Computed values

Formula	Symmetry	Functional	Result
Sc3CuAu2Zn3	P-62m	DFT (r2SCAN)	distance between the nearest copper and zinc atoms 2.49 angstrom; distance between the nearest gold and zinc atoms 2.74 angstrom; distance between the nearest scandium and gold atoms 2.81 angstrom
VSn	I4/mmm	DFT (r2SCAN)	V–V nearest-neighbor distance 2.62 angstrom; distance between the nearest vanadium and tin atoms 2.82 angstrom